At the r2SCAN level, rhombohedral Gd₃O₆Y (space group #148) shows a highest phonon frequency of 625 cm-1, a mean phonon frequency of 295 cm-1, a Debye temperature of the mean phonon frequency of 565 K, a widest phonon gap of 15 cm-1, a zero point energy of 54.8 meV/atom and an isochoric specific heat at 298 K of 0.314 J/(g K).
At the r2SCAN level, rhombohedral NaS₂Y (space group #166) shows a highest phonon frequency of 333 cm-1, a highest longitudinal phonon frequency at gamma of 333 cm-1, a mean phonon frequency of 187 cm-1, a Debye temperature of the mean phonon frequency of 359 K, a widest phonon gap of 0 cm-1 and a zero point energy of 34.8 meV/atom.
According to r²SCAN+rVV10, orthorhombic SiTe₂ (space group #72) has a highest phonon frequency of 424 cm-1, a mean phonon frequency of 169 cm-1, a Debye temperature of the mean phonon frequency of 325 K, a widest phonon gap of 127 cm-1, a zero point energy of 31.5 meV/atom and an isochoric specific heat at 298 K of 0.243 J/(g K).
According to r2SCAN, CaPdF6 (space group R-3) has a highest phonon frequency of 662 cm-1, a highest longitudinal phonon frequency at gamma of 662 cm-1, a mean phonon frequency of 294 cm-1, a Debye temperature of the mean phonon frequency of 565 K, a widest phonon gap of 211 cm-1 and a zero point energy of 54.7 meV/atom.
According to r2SCAN, monoclinic CuF₆Sn (space group #15) has a highest phonon frequency of 645 cm-1, a mean phonon frequency of 283 cm-1, a Debye temperature of the mean phonon frequency of 542 K, a widest phonon gap of 0 cm-1, a zero point energy of 52.6 meV/atom and an isochoric specific heat at 298 K of 0.562 J/(g K).
At the r²SCAN+U level, triclinic AgF₆Mn (space group #2) shows a highest phonon frequency of 716 cm-1, a highest longitudinal phonon frequency at gamma of 716 cm-1, a mean phonon frequency of 300 cm-1, a Debye temperature of the mean phonon frequency of 575 K, a widest phonon gap of 44 cm-1 and a zero point energy of 55.7 meV/atom.
At the r2SCAN level, monoclinic BiFO₂Sn (space group #11) shows a highest phonon frequency of 553 cm-1, a highest longitudinal phonon frequency at gamma of 553 cm-1, a mean phonon frequency of 248 cm-1, a Debye temperature of the mean phonon frequency of 475 K, a widest phonon gap of 0 cm-1 and a zero point energy of 46.1 meV/atom.
According to r2SCAN, orthorhombic BaNb₂O₆ (space group #20) has a highest phonon frequency of 902 cm-1, a highest longitudinal phonon frequency at gamma of 902 cm-1, a mean phonon frequency of 344 cm-1, a Debye temperature of the mean phonon frequency of 660 K, a widest phonon gap of 55 cm-1 and a zero point energy of 64.0 meV/atom.
At the r2SCAN level, cubic Co₄NiS₈ (space group #216) shows a highest phonon frequency of 388 cm-1, a mean phonon frequency of 249 cm-1, a Debye temperature of the mean phonon frequency of 478 K, a widest phonon gap of 20 cm-1, a zero point energy of 46.4 meV/atom and an isochoric specific heat at 298 K of 0.517 J/(g K).
According to r²SCAN+rVV10, As2Te3O11 (space group P-1) has a highest phonon frequency of 893 cm-1, a highest longitudinal phonon frequency at gamma of 893 cm-1, a mean phonon frequency of 377 cm-1, a Debye temperature of the mean phonon frequency of 723 K, a widest phonon gap of 81 cm-1 and a zero point energy of 70.1 meV/atom.
According to r2SCAN, orthorhombic BaO₇Si₂Zn₂ (space group #63) has a highest phonon frequency of 1064 cm-1, a highest longitudinal phonon frequency at gamma of 1064 cm-1, a mean phonon frequency of 420 cm-1, a Debye temperature of the mean phonon frequency of 806 K, a widest phonon gap of 162 cm-1 and a zero point energy of 78.1 meV/atom.
According to r²SCAN+rVV10, antifluorite Na₂Se has a highest phonon frequency of 234 cm-1, a highest longitudinal phonon frequency at gamma of 225 cm-1, a mean phonon frequency of 146 cm-1, a Debye temperature of the mean phonon frequency of 279 K, a widest phonon gap of 0 cm-1 and a zero point energy of 27.1 meV/atom.